tellurite (TeO2), Nb_Te defect by r2SCAN+rVV10 with HSE06 band edges (remark: further charges may be stable) => zero-phonon line for hole capture in charge state -1 2.21 eV, reorganization energy for hole capture by the q = -1 defect 0.78 eV, mean phonon energy Eph for capture of a hole by the -1 charge state 52 meV, lower limit of the Huang-Rhys parameter for hole capture at q = -1 15.0, classical barrier for nonradiative hole capture in charge state -1 0.65 eV, photoluminescence peak energy for radiative recombination of a valence-band hole with the defect in charge state -1 1.43 eV
Zn2SnSe4 [I-4], Se on Zn's site, site 2c at 0 0.5 0.25 by r2SCAN+rVV10 with HSE06 band edges => ZPL position for electron capture by a center of charge +1 1.14 eV, Franck–Condon relaxation energy on electron trapping by the +1 charge state 0.36 eV, mean phonon energy ħω for electron capture at q = +1 23 meV, classical energy barrier to non-radiative electron capture by the defect in charge state +1 0.42 eV, luminescence band maximum for radiative capture of an electron by the defect with charge +1 0.78 eV, photoluminescence linewidth at room temperature for recombination of a conduction-band electron with the defect in charge state +1 0.33 eV